We ran DFT (r2SCAN) on monoclinic Mg<sub>2</sub>CdS<sub>3</sub> (magnesium cadmium sulfide) [No. 9] and found that its volume of the unit cell is 564.5 Å³ and its number of atoms in the cell is 24.
We ran DFT (r2SCAN) on trigonal ordered Cs<sub>0.5</sub>K<sub>1.5</sub>ZnH<sub>4</sub> [No. 164] and found that its conventional cell volume (14 atoms) is 277.6 Å³.